DFT results

Formula & Symmetry & Functional & Result \\
\hline
InNiTi & P63/mmc & LDA & unit cell volume (Z = 2) 88.58 Å³ \\
scandia & R-3c & MS2 & unit cell volume (hexagonal axes, Z = 6) 355.3 Å³ \\
C8H6Br2CuN2 & C2/m & r2SCAN+rVV10 & unit cell volume 871.7 Å³; number of atoms in the cell 76 \\
NaInSe2 & R-3m & r2SCAN & unit cell volume (hexagonal axes, 12 atoms) 289.0 Å³; volume per atom 24.08 Å³ \\